| compound | space group | functional | field gradient Vzz (Pd) [×10²¹ V/m²] | field gradient's asymmetry (Pd) | quadrupole coupling size (Pd) [MHz] | highest NQR line (Pd) [MHz] |
|---|---|---|---|---|---|---|
| Y2PdGe2 | C2/m | r²SCAN | 5.74 | 0.12 | 91.6 | 27.4 |